Computed values

We ran DFT-r2SCAN on Al2 C3 Hf5 (R-3m) and found that its avg. Bader charge (Hf) is 1.68 e, its avg. Bader charge (Al) is -0.90 e and its avg. Bader charge (C) is -2.20 e.